DFT results

Task: estimate the DFT-r2SCAN result for orthorhombic yttrium borate [No. 63].
Answer: mean on site force constant (Y) 233 N/m, mean on site force constant (B) 484 N/m and mean on site force constant (O) 310 N/m

Task: estimate the DFT-r2SCAN result for hexagonal BaCeN$_{2}$ (barium cerium nitride) [No. 194].
Answer: mean on site force constant (Ba) 93 N/m, mean on site force constant (Ce) 200 N/m and mean on site force constant (N) 77 N/m

Q: What does DFT-r2SCAN give for hexagonal Nd$_{3}$NiAlS$_{7}$ (neodymium nickel aluminum sulfide) [No. 173]?
A: The mean on site force constant (Nd) is 124 N/m, the mean on site force constant (Ni) is 80 N/m, the mean on site force constant (Al) is 219 N/m and the mean on site force constant (S) is 120 N/m.

Q: What does DFT-r2SCAN give for half-Heusler TiIrAs [F-43m]?
A: The mean on site force constant (Ti) is 206 N/m, the mean on site force constant (Ir) is 232 N/m and the mean on site force constant (As) is 179 N/m.